DFT results

According to TPSS, Al4In2P3Sb3 [P3m1] has a hole eff. mass (directional harmonic avg.) of 0.226 m0.

At the r²SCAN level, SnAg2S2Te [Imm2] (remark: doubtful) shows a hole eff. mass (directional harmonic avg.) of 0.192 m0.

According to PBEsol, InGa4Al2N7 [R3m] has a hole eff. mass (directional harmonic avg.) of 0.666 m0.

At the PBEsol+D3 level, SrLi4N2 [I41/amd] shows a hole eff. mass (directional harmonic avg.) of 4.427 m0.